Simulation summary

According to DFT (r2SCAN), B2 RhAl (space group Pm-3m) (at 1.5 GPa) has a mean atomic volume of 13.1 Å3/atom.